Computed values

BaCdPt2Al (I-4m2) was studied in HSEsol, where its density of states within about 0.2 eV of the Fermi level equals 0.365 states/eV per atom.